{"compound": "tetragonal HfZr2Ni2", "space_group": "P4/mbm, No. 127", "method": "DFT (r2SCAN)", "zz component of the Hf electric-field-gradient tensor in its principal axis system [×10²¹ V/m²]": 13.5, "asymmetry parameter of the electric field gradient at Hf": 0.00, "unsigned quadrupole coupling constant (QCC) of Hf [MHz]": 1098, "highest NQR transition frequency for Hf [MHz]": 235, "zz component of the Zr electric-field-gradient tensor in its principal axis system [×10²¹ V/m²]": 2.98, "asymmetry parameter of the electric field gradient at Zr": 0.43}
{"compound": "monoclinic C16H14ClNO", "space_group": "P21, No. 4", "method": "r²SCAN+rVV10 shifted to the HSE06 gap", "static refractive index n(0)": 1.76, "high-frequency dielectric constant": 3.11, "index of refraction n for 589 nm light": 1.80, "long-wavelength refractive-index anisotropy": 0.095, "birefringence Δn at 589 nm": 0.108, "Abbe value": 28}
{"compound": "monoclinic Sr2CaAl2P4", "space_group": "C2/m, No. 12", "method": "DFT (r2SCAN)", "rigidity modulus [GPa]": 31.7, "modulus of elasticity [GPa]": 79.2, "Poisson ratio (ν)": 0.25, "density [g/cm^3]": 3.10, "B [GPa]": 51.8, "elastic anisotropy index Aᵁ": 0.71}
{"compound": "rhombohedral Rb2Sn2O3", "space_group": "R-3m, No. 166", "method": "r²SCAN+rVV10", "ΔEf [eV per atom]": -1.62}
{"compound": "tetragonal Zr2Pd9Sb", "space_group": "P4/mmm, No. 123", "method": "DFT (r2SCAN)", "ħω_p (intraband, unscreened) [eV]": 2.50, "minimum principal-axis bare plasma energy ħω_p,min [eV]": 1.51, "solar energy absorption of an opaque layer [%]": 42, "visible light transmission (VLT) through a 10 nm film [%]": 11, "hyperbolic spectral bandwidth Δ(ħω) [eV]": 0.00, "mean interband ε″ (800–2500 nm)": 32}
{"compound": "orthorhombic K2SnF4", "space_group": "Fdd2, No. 43", "method": "DFT (r2SCAN)", "r2SCAN band gap without spin-orbit coupling [eV]": 3.75}
{"compound": "monoclinic Ti3Te4", "space_group": "C2/m, No. 12", "method": "hybrid DFT (HSE06)", "computed band gap Eg [eV]": 0.00}
{"compound": "rhombohedral PuB2C", "space_group": "R-3m, No. 166", "method": "DFT (r2SCAN)", "absorption cross section per unit volume of a small sphere in water from 400 to 700 nm [μm²/μm³]": 16, "absorption cross section per unit volume of a small sphere in water from 700 to 1350 nm [μm²/μm³]": 5.7}
{"compound": "LaBiCu2O2S2", "space_group": "P4mm", "method": "DFT (r2SCAN)", "computed direct band gap [eV]": 0.80, "computed band-gap energy (incl. SOC) [eV]": 0.56}
{"compound": "pyrochlore Lu2V2O7", "method": "r²SCAN+U", "net spin moment [Bohr magnetons per atom]": 0.18, "measured": "saturation moment per atom 0.169 μB (pyrochlore, 4.2 K)"}
{"compound": "orthorhombic Ga2S3", "space_group": "Imm2, No. 44", "system": "N incorporated on the S sublattice (NS), 4d site at (0, 0.33, 0.24)", "method": "r²SCAN with HSE06 band edges", "remark": "further charges may be stable", "number of unpaired electrons in the 0 charge state": 1, "number of unpaired electrons in the -1 charge state": 0.00}
{"compound": "tetragonal VPd6Bi", "space_group": "P4/mmm, No. 123", "method": "DFT (r2SCAN)", "ρλ along the worst axis [×10⁻¹⁶ Ω m²]": 18.9}